At the r2SCAN level, Bi3AmRu4O14 in R-3m shows a net magnetization of 0.23 T and a spin polarization at the Fermi level of 28 %. According to r2SCAN+rVV10, cubic Fr2LiAmBr6 in Fm-3m has a net magnetization of 0.20 T.